First-principles data

Formula	Symmetry	Functional	Result
HfTi2Al2N5	R-3m	r²SCAN	volume of the conventional unit cell (hexagonal axes) 284.9 Å³; number of atoms in the cell 30; volume per atom 9.495 Å³
Mg4SnGeO8	F-43m, cubic	HSE06	conventional cell volume 596.1 Å³; number of formula units Z 4